DFT results

tetragonal In1 Lu1 O1 Y2 (P4/mmm) (P = 15 GPa) was studied in TASK, where its density of electronic states g(E) within roughly 0.2 eV on either side of the Fermi level equals 0.460 states/eV per atom.